formula, space group, theory, result
V2Pd9Sn, P4/mmm, DFT (r2SCAN), unit cell volume (12 atoms) 180.8 Å³
CoNa₂F₄, "Pbam, orthorhombic", r²SCAN+U, cell volume 168.1 Å³; number of formula units Z 2
C₁₈H₁₀Cl₂P₂, "P2₁/c, monoclinic", r²SCAN+D3(BJ), unit cell volume (Z = 2) 764.2 Å³
AgRu₃Fe₃, "Cm, monoclinic", DFT (r2SCAN), unit cell volume 945.0 Å³; number of formula units Z 10
Sn₄Ti₂SrBaO₁₂, "I4mm, tetragonal", DFT (r2SCAN), volume of the conventional unit cell 524.7 Å³; number of formula units Z 2
Rh₂USi₂, "Fmmm, orthorhombic", DFT (PBEsol), cell volume V 314.1 Å³; number of formula units Z 4
NiMgNdSb₂, "Pmm2, orthorhombic", DFT (r2SCAN), conventional cell volume (Z = 1) 122.7 Å³; volume per atom 24.54 Å³
As2SeS2, P21/c, r²SCAN+rVV10, cell volume (Z = 4) 482.2 Å³; volume per atom 24.11 Å³